DFT results

## rock-salt BaS, -0.75% isotropic strain within the (111) plane
GLLB-SC results
conduction-band effective mass: 0.46 m₀

## FeCr2Se4 (Fd-3m)
DFT-r2SCAN results
magnetic moment: 0.3 Bohr magnetons per atom

## Li2ZnCdAs2 (P-4m2)
PET-OMAD-S (machine-learned potential) results
G_Hill: 35.13 GPa
Young's modulus (Voigt–Reuss–Hill average): 86.53 GPa
maximum phonon frequency at Γ (simulation cell): 342.8 cm⁻¹
enthalpy of mixing ΔH_mix from the F-43m end members LiZnAs and LiCdAs: 6.857 meV/atom
Voigt-Reuss-Hill Poisson ratio ν_VRH: 0.232
polycrystalline P-wave velocity: 4.439 km s⁻¹

## Ag6CdZn (Fm-3m)
PBEsol, quasi-harmonic to first order results
αL (directional mean, 300 K, PBEsol): 19.2 ppm/°C
PBEsol Grüneisen parameter γ at 300 K: 2.59

## YTeCl (Pmmn), (001) slab
vdW-DF-cx results
specific surface energy: 0.1 J m-2

## tetragonal LiYO2
rev-vdW-DF2 results
calculated band gap: 4.4 eV

## Pb2BrF3 (P-3m1)
optB86b-vdW results
cell volume per atom: 19 Å³ per atom

## AgCuMnTe2 (Cc)
DFT-r2SCAN results
maximum magnetic moment on an individual atom: 4.22 μ_B
saturation magnetisation μ_0M_s: 0.00 T
energy change from FM to the most stable non-FM ordering: -109 meV per magnetic atom

## tetragonal HgO
r2SCAN+rVV10 results
minimum plasma energy over polarizations: 2.11 eV
flat-surface solar absorptance: 71 %
localized surface plasmon resonance quality factor −ε1/ε2 at 633 nm: 0.00
reflectance at 633 nm: 30 %
T_vis (daylight, 10 nm thick film): 52 %
reflectivity difference ΔR between polarisations at λ = 633 nm: 1 points

## UB2O6 (C2)
DFT-HSE06 results
calculated band gap: 4.8 eV

## BaSiO2Cl2 (P6_3/mmc)
r2SCAN+rVV10 results
cell volume per atom: 25 Å³ per atom

## L12 PtCu3, +1.2% strain applied along the [001] axis
DFT (LDA) results
mean density of states in a window of roughly ±0.2 eV centred on EF: 0.457 states/eV per atom
average Fermi velocity: 5.072 10⁵ m/s
strain energy Es: 0.740 meV/atom

## Y2C (R-3m)
DFT-PBEsol results
mean density of states in a window of roughly ±0.2 eV centred on EF: 0.917 states/eV per atom
average Fermi velocity: 2.226 10⁵ m/s
isotropically averaged Drude plasma energy: 2.564 eV
intraband plasma energy for polarisation parallel to the basal plane: 2.883 eV
c-axis Drude plasma frequency: 1.761 eV
direction-averaged ρλ: 18.14 10⁻¹⁶ Ω m²

## SnS grown at 450 °C (anion share 1) with Li at a doping level of 10^19.6 cm⁻³
HSE (33% exact exchange) defect energies in mass action results
base-10 logarithm of the hole concentration per cm³: 19.60
compensating charge density (log10 of the value in cm⁻³): 15.01
chemical-potential supersaturation: -0.0759 eV

## CdGeO3 ilmenite
DFT-r2SCAN results
ΔHf: -1.6 eV per atom

## NiS2 (Pnnm), (101) slab
DFT-r2SCAN results
VBM depth below vacuum: 5.1 eV